{"formula": "ordered Hf0.5Zr1.5InC", "sg": "P3m1", "xc": "DFT (r2SCAN)", "occupied In 5p band center relative to the Fermi level [eV]": -2.24, "2p orbital population per C atom (occupied states)": 3.3, "occupied C 2p band center relative to the Fermi level [eV]": -3.29}
{"formula": "1L-PtTeS/1L-MoSTe", "xc": "r²SCAN+rVV10", "remark": "unreliable, as it has next to no gap", "binding energy E_b [meV/Å^2]": 18.94, "interface spacing [angstrom]": 3.495}
{"formula": "(100)-oriented La4InTe3 surface", "sg": "I4/mmm", "case": "16.0 Å film", "xc": "DFT (r2SCAN)", "⟨d_NN⟩ [angstrom]": 3.203, "vertical distance between the film's topmost and bottommost nuclei [angstrom]": 13.38, "minimum atomic pair distance r_min [angstrom]": 3.095}
{"formula": "Sr2ZnIrO6", "sg": "I4/m", "xc": "DFT (r2SCAN)", "size of the spin moment per iridium atom with spin-orbit interaction included [Bohr magnetons]": 1.07, "size of the spin moment per oxygen atom with spin-orbit interaction included [Bohr magnetons]": 0.16}